Calculated properties

inverse perovskite Ba3PbO (Pm-3m); r2SCAN+rVV10; wavelength at the reflectance minimum 430 nm; R at the reflectance dip 33 %